Computed values

Within r²SCAN, Y8FeAg2 (C2/m) is found to have a magnetic moment of 0.00 μB/formula unit.

L10 NiFe (P4/mmm) was studied in LDA, where its net moment equals 3.15 μB/formula unit.